Simulation summary

According to PBE+U, Tl2Co2B2O7 (P-31c) has a cell volume V (Z = 2) of 357.2 Å³.
According to SevenNet-0 (machine-learned potential), InGaO3 (P63/mmc) has a volume of the conventional unit cell of 119.8 Å³, a number of atoms in the cell of 10 and a volume per atom of 11.98 Å³.
According to GGA-PBEsol, O4 Si1 Ti1 (I-4) has a unit cell volume of 247.2 Å³ and a number of formula units Z of 2.
According to r²SCAN, Mn3Fe9Co (P1) has a unit-cell volume of 156.5 Å³, a number of formula units Z of 1 and a volume per atom of 12.04 Å³.
At the PET-OMat-S+D3(BJ) (machine-learned potential) level, hexagonal GaS shows a unit-cell volume (8 atoms) of 170.6 Å³.
At the AM05 level, tetragonal SrC2 (I4/mmm) shows a unit cell volume of 112.6 Å³, a number of atoms in the cell of 6 and a volume per atom of 18.77 Å³.
At the r2SCAN+rVV10 level, Br2 Na5 S4 Ta1 (Amm2) shows a cell volume of 628.8 Å³ and a number of formula units Z of 2.
According to r²SCAN, Cl1 Cs1 O3 (P2_1/m) has a volume of the unit cell of 218.9 Å³ and a number of atoms in the cell of 10.
According to r2SCAN+rVV10, Ac2 Ag1 Po4 Rb1 (Cmcm) has a unit-cell volume (Z = 4) of 1304 Å³.
According to r²SCAN, Au2InGaTe4 (I-42m) has a unit-cell volume of 506.8 Å³ and a number of atoms in the cell of 16.
At the revTPSS level, Re2Al (I4/mmm) shows a volume of the conventional unit cell (Z = 2) of 84.36 Å³.
According to PBE+U, Eu1 Fe10 W2 (Immm) has a cell volume (Z = 2) of 352.3 Å³.